First-principles data

1. CsCuMoSe4 [I-4]: r²SCAN+rVV10 cell volume (14 atoms) 398.2 Å³, volume per atom 28.44 Å³